First-principles data

Task: estimate the HSE06 with spin–orbit coupling result for conduction electrons in stannite Cu₂HgSiTe₄.
Answer: thermopower S with 1e+18 carriers/cm³ at 600 K -445 μV/K, thermopower S with 1e+19 carriers/cm³ at 600 K -254 μV/K and thermopower S with 1e+20 carriers/cm³ at 600 K -100 μV/K

Task: estimate the r2SCAN result for Ti4O3N2 (space group Pmmm).
Answer: calculated density 4.96 g cm⁻³, decomposition energy ΔEd (compound minus competing phases) 6 meV/atom, crystal binding energy relative to isolated atoms 6.71 eV per atom and electronic density of states at the Fermi level N(EF) 0.35 per eV per atom

Task: estimate the r2SCAN+rVV10 result for rhombohedral Cl₆NpRbTl₂ (space group R3).
Answer: splitting between the top valence band and the next same-spin band 0.13 eV and energy distance to the opposite-spin VBM 2.19 eV

Q: What does r2SCAN give for orthorhombic Ca₂MgPd₂ (space group Immm)?
A: The bare conduction-electron plasma energy Ep is 5.12 eV, the lowest principal unscreened plasma frequency is 4.57 eV, the first (lowest) plasmon energy is 7.44 eV, the negative of the ratio of the real to the imaginary part of the permittivity at 633 nm is 0.86, the absorptance averaged over the solar spectrum in the opaque limit is 35 % and the T_lum (film thickness 10 nm) is 47 %.

Q: What does r2SCAN+rVV10 give for P4₂/mnm GeO₂(100) covered by Pm3̄m KHgF₃(100)?
A: The work of separation (WoS) is 1.08 J/m2, the shortest film–substrate distance is 1.77 Å and the interface dipole barrier is -0.955 eV.

Task: estimate the r2SCAN result for orthorhombic AlB₄Mg (space group Pbam).
Answer: DOS(EF) 0.081 per eV per atom

Task: estimate the r2SCAN result for tetragonal Cu₂InO₄ (space group I4₁/a).
Answer: a 5.496 Å, unit-cell parameter c 9.534 Å, calculated density 7.055 g cm⁻³ and mean distance to the closest neighbouring atom 1.921 Å

Task: estimate the r2SCAN shifted to the HSE06 gap result for Y2CdF8 (space group C2/m).
Answer: refractive index at 589 nm for light polarized at 37° to a 1.57, 589 nm refractive index for polarization 17° off the c-axis 1.60 and refractive index n along [010] at λ = 589 nm 1.60